Calculated properties

According to r2SCAN+rVV10, ZnInGaTe2Se2 (C2) has an effective mass of electrons along the crystallographic a axis of 0.18 m_0, an electron effective mass m_e* along the b direction of 0.24 m_0 and a m_e* (⊥ ab) of 0.27 m_0.
At the DFT (r2SCAN) level, Sr4GaTaO8 (Cmmm) shows an electron effective mass m_e* along the b direction of 0.69 m_0, an effective mass of electrons along the crystallographic a axis of 1.3 m_0 and an electron effective mass along c of 3.6 m_0.
At the DFT (r2SCAN) level, AgZnPS4 (I-4) shows an electron effective mass in the ab plane of 1.9 m_0 and an electron effective mass along c of 3.0 m_0.
According to r2SCAN+rVV10, TbH2I (R-3m) has an electron effective mass in the ab plane of 0.96 m_0 and an electron effective mass along c of 2.3 m_0.
At the r2SCAN+rVV10 level, NaLiPaBr6 (P-31c) shows an electron effective mass in the ab plane of 42 m_0 and an electron effective mass along c of 43 m_0.
At the DFT (r2SCAN) level, Ca(OH)Br (P6_3mc) shows an electron effective mass in the ab plane of 0.39 m_0 and an electron effective mass along c of 0.35 m_0.
According to DFT (r2SCAN), PaIO6 (R-3) has an electron effective mass in the ab plane of 7.0 m_0 and an electron effective mass along c of 1.4 m_0.
According to r2SCAN+U, NaMn(SO4)2 (P-1) has a m_e* at 8° from a of 4.2 m_0 and an electron effective mass at 9° from the normal to the ac plane of 19 m_0.
At the DFT (r2SCAN) level, NaHfO(AsO4) (C2/c) shows an electron effective mass m_e* along the b direction of 0.44 m_0, an electron effective mass at 13° from [101] of 0.49 m_0 and an electron effective mass at 8° from [10−1] of 0.65 m_0.
According to DFT (r2SCAN), MgTeO4 (Pbcn) has an electron effective mass m_e* along the b direction of 0.40 m_0, an electron effective mass along c of 0.40 m_0 and an effective mass of electrons along the crystallographic a axis of 0.53 m_0.
At the r2SCAN+rVV10 level, Ba6Bi3As (P21/c) shows a m_e* (19° from [001]) of 0.19 m_0 and an effective mass of electrons in the plane perpendicular to that direction of 0.21 m_0.
At the r2SCAN+rVV10 level, Na3Sr3GaP4 (P6_3mc) shows an electron effective mass in the ab plane of 0.29 m_0 and an electron effective mass along c of 0.39 m_0.